First-principles data

Li2TaVO6 (R3), (11-20) facet by r2SCAN+rVV10 (remark: about 0.4 eV less on a face of like energy; a learned potential puts a cut that couldn't be used 0.21 J/m² lower) → surface semi-local DFT ionization potential (IP) 8.12 eV, surface electron affinity at the semilocal level 5.34 eV
Ga3IO8 (Cmmm), (010) surface by r2SCAN+rVV10 → surface semi-local DFT ionization potential (IP) 7.89 eV, surface electron affinity at the semilocal level 6.93 eV
ZnBeTe2 (I-42d), (110) surface by r2SCAN+rVV10 → surface semi-local DFT ionization potential (IP) 5.38 eV, surface electron affinity at the semilocal level 3.17 eV
TiGeO4 (Cmmm), (010) facet, against: TiO2 by r2SCAN+rVV10 → surface semi-local DFT ionization potential (IP) 8.21 eV, surface electron affinity at the semilocal level 6.50 eV